Simulation summary

C7H5ClN2O2 [P-1]; r2SCAN + spin-orbit coupling; valence spin splitting: 0.00 meV; valence spin splitting coefficient α: 0.00 eV Å; conduction spin splitting: 0.00 meV; conduction spin splitting coefficient α: 0.00 eV Å
PaBr4F [I4/m]; r2SCAN + spin-orbit coupling; valence spin splitting: 0.00 meV; valence spin splitting coefficient α: 0.00 eV Å; conduction spin splitting: 0.00 meV; conduction spin splitting coefficient α: 0.00 eV Å
Ra2CuScO4 [P4/mmm]; r2SCAN + spin-orbit coupling; valence spin splitting: 0.00 meV; valence spin splitting coefficient α: 0.00 eV Å; conduction spin splitting: 0.00 meV; conduction spin splitting coefficient α: 0.00 eV Å
K2MgCl4 [I4/mmm]; r2SCAN + spin-orbit coupling; valence spin splitting: 0.00 meV; valence spin splitting coefficient α: 0.00 eV Å; conduction spin splitting: 0.00 meV; conduction spin splitting coefficient α: 0.00 eV Å
TlYS2 [R-3m]; r2SCAN + spin-orbit coupling; valence spin splitting: 0.00 meV; valence spin splitting coefficient α: 0.00 eV Å; conduction spin splitting: 0.00 meV; conduction spin splitting coefficient α: 0.00 eV Å
Tl3BiF6 [C2/m]; r2SCAN + spin-orbit coupling; valence spin splitting: 0.00 meV; valence spin splitting coefficient α: 0.00 eV Å; conduction spin splitting: 0.00 meV; conduction spin splitting coefficient α: 0.00 eV Å
K2ZnPt2O6 [C2/m]; r2SCAN + spin-orbit coupling; valence spin splitting: 0.00 meV; valence spin splitting coefficient α: 0.00 eV Å; conduction spin splitting: 0.00 meV; conduction spin splitting coefficient α: 0.00 eV Å
YF3 (yttrium(III) fluoride) [P-3c1]; r2SCAN + spin-orbit coupling; valence spin splitting: 0.00 meV; valence spin splitting coefficient α: 0.00 eV Å; conduction spin splitting: 0.00 meV; conduction spin splitting coefficient α: 0.00 eV Å